{"formula": "Ge5Te6", "sg": "P-3m1", "case": "temperature: 300, grain: 20", "xc": "Boltzmann equation in r2SCAN+rVV10", "mean width of the phonons, as a share of their frequency, at 300 K by the Boltzmann equation in r2SCAN [%]": 2.44, "share of the lattice thermal conductivity that is tunnelling between modes at 300 K by the Boltzmann equation in r2SCAN [%]": 13.53}
{"formula": "ordered OsGa2.5Al0.5", "sg": "Cmm2, No. 35", "case": "temperature: 300", "xc": "Boltzmann equation in the hybrid HSE06", "mean lattice thermal conductivity in HSE06 at 300 K [W/(m K)]": 6.73, "lattice thermal conductivity in its worst direction at 300 K by the Boltzmann equation in HSE06 [W/(m K)]": 5.66, "ratio of the best direction's lattice thermal conductivity to the worst's at 300 K by the Boltzmann equation in HSE06": 1.32, "mean width of the phonons, as a share of their frequency, in HSE06 at 300 K [%]": 1.0, "share of the lattice thermal conductivity that is tunnelling between modes at 300 K by the Boltzmann equation in HSE06 [%]": 3.58}
{"formula": "Mn13Al4Sb2Si2O28", "sg": "C2/m, No. 12", "xc": "r2SCAN+U", "shear modulus [GPa]": 55.4, "Young's modulus [GPa]": 147, "Poisson ratio": 0.33, "density [g/cm³]": 4.56, "hydrostatic bulk modulus [GPa]": 140, "universal anisotropy index": 0.14}
{"formula": "MgGaTe3 (magnesium gallium telluride)", "sg": "P21/m, No. 11", "xc": "r2SCAN+rVV10", "unscreened plasma energy of free electrons [eV]": 3.93, "least unscreened plasma energy over polarisations [eV]": 0.37, "lowest plasmon [eV]": 15.26, "sunlight absorbed by an opaque piece [%]": 60, "width of hyperbolic range [eV]": 1.85}
{"formula": "Pb2Cu2Cl7 (lead copper chloride)", "sg": "C2/m, No. 12", "xc": "r2SCAN+U+rVV10", "magnetic moment [μB/atom]": 0.00}
{"formula": "La8CuAu2", "sg": "C2/m", "xc": "r²SCAN", "shear modulus [GPa]": 16.2, "Young's modulus [GPa]": 42.3, "Poisson ratio": 0.30, "density [g/cm³]": 7.75, "hydrostatic bulk modulus [GPa]": 35.8, "universal anisotropy index": 0.55}
{"formula": "CaOCl", "case": "neutral vacancy on the Cl sublattice (V_Cl) in a sheet, 24-atom cell", "xc": "HSE06", "remark": "doubtful", "ionization potential [eV]": 7.68}
{"formula": "(121)-oriented ordered Sn0.25Ge0.75O2 surface", "sg": "Immm, No. 71", "xc": "r²SCAN", "surface energy [J/m2]": 1.27}